First-principles data

[HSE06] (H3O)2HfF6 [No. 164]: calculated direct gap Eg^dir = 9.47 eV, calculated Eg^SOC = 9.42 eV, calculated minimum direct band gap with spin-orbit coupling = 9.47 eV
[r2SCAN] ScAu5 [No. 12]: hyperbolic bandwidth = 0.00 eV, absorptive part ε2 of the interband dielectric function averaged from 800 to 2500 nm = 39
[r2SCAN] AgPO3 [No. 14]: bulk modulus K = 24 GPa
[EAM (force field)] CuPtAl12 [No. 148]: V/N = 16 A^3/atom
[r2SCAN] ZnZrF6 [Fm-3m] (remark: has imaginary modes): electronic part of the relative permittivity (εel) = 2.11, refr. index = 1.45, birefringence δ = 0.000, reflectance in the transparent region below the gap = 0.034, high-frequency polarizability α∞ = 8.41 Å³ per formula unit, maximum polar-mode LO frequency ωLO = 645 cm-1
[PBEsol] Li2SiSe2S [No. 9]: calculated band gap Eg = 2.7 eV
[r2SCAN+rVV10 with HSE06 band edges] Cu3Au(111) [Pm-3m]/InSe(0001) [R3m] contact (remark: this method failed a lab check: a barrier's change between two metals on one substrate): electron injection barrier = -0.10 eV, hole injection barrier = 1.22 eV
[r2SCAN] Ca2MgWO6 [No. 14]: shear modulus = 86.9 GPa, elastic modulus (E) = 219 GPa, Poisson's ratio = 0.26, density = 5.52 g/cm3, B = 150 GPa, universal elastic anisotropy index = 0.07